Simulation summary

When CoGe2LaO36Sr17Ti6 [I4mm] is calculated with r²SCAN, harmonic, the upper-to-lower edge frequency ratio of the lowest phonon band gap (r2SCAN, 1 if no gap) is 1, the ZPVE (r²SCAN) is 56.3 meV atom⁻¹ and the vibrational contribution to the entropy at 298 K using the r²SCAN functional is 1411 J/(mol K). We ran r²SCAN, harmonic on Ca3Ga2N4 [I41/acd] and found that its upper-to-lower edge frequency ratio of the lowest phonon band gap (r2SCAN, 1 if no gap) is 1, its ZPVE (r²SCAN) is 59.9 meV atom⁻¹ and its vibrational contribution to the entropy at 298 K using the r²SCAN functional is 192.6 J/(mol K). We ran r²SCAN, harmonic on Ba5Ga6O14 [Cmc21] and found that its upper-to-lower edge frequency ratio of the lowest phonon band gap (r2SCAN, 1 if no gap) is 1.04, its ZPVE (r²SCAN) is 57.5 meV atom⁻¹ and its vibrational contribution to the entropy at 298 K using the r²SCAN functional is 608 J/(mol K). When tetragonal HfO2 is calculated with r²SCAN, harmonic, the upper-to-lower edge frequency ratio of the lowest phonon band gap (r2SCAN, 1 if no gap) is 1, the ZPVE (r²SCAN) is 66.6 meV atom⁻¹ and the vibrational contribution to the entropy at 298 K using the r²SCAN functional is 62.7 J/(mol K). In the lab, HfO2 (phase not stated) shows a standard entropy of 59.3 J/(mol K) (298 K).